{"compound": "Pt4Pd4Ga", "space_group": "I4/mmm", "method": "r2SCAN", "conventional cell volume [Å³]": 267.9, "number of formula units Z": 2}
{"compound": "Zr5Al3C (zirconium aluminum carbide)", "space_group": "P6_3/mcm, no. 193", "method": "PBEsol", "conventional cell volume [Å³]": 327.5, "number of formula units Z": 2}
{"compound": "intermetallic LaAu2Al3", "space_group": "C2/m, no. 12", "method": "r2SCAN", "conventional cell volume [Å³]": 721.1, "number of atoms in the cell": 36}
{"compound": "NaFe(TeO3)2", "space_group": "P2_1/c, no. 14", "method": "r2SCAN", "conventional cell volume [Å³]": 264.8, "number of atoms in the cell": 20, "volume per atom [Å³]": 13.24}